Simulation summary

Crystal	Space group	Method	Remark	Result
Mn-Co-In compound MnCoIn	I4mm, tetragonal	HSE06 hybrid DFT	another spin order may be lower	magnetic moment per formula unit 5.66 μB
PdCuC (palladium copper carbide)	P3, trigonal	r2SCAN meta-GGA	-	magnetic moment 0.00 μB/formula unit